First-principles data

Calculations on Ba<sub>6</sub>O<sub>3</sub>NF<sub>2</sub> (C2/m) with r²SCAN yield an average Ba Bader charge of 1.36 e, an average O Bader charge of -1.49 e, an average N Bader charge of -1.89 e and an average F Bader charge of -0.89 e.

With r²SCAN, we obtain for Ba2In2Sn (C2/m) an elastic stiffness constant C<sub>11</sub> of 51.1 GPa, an elastic stiffness constant C<sub>12</sub> of 15.2 GPa, an elastic stiffness constant C<sub>13</sub> of 17.0 GPa, an elastic stiffness constant C<sub>22</sub> of 57.2 GPa, an elastic stiffness constant C<sub>23</sub> of 22.3 GPa and an elastic stiffness constant C<sub>33</sub> of 49.7 GPa.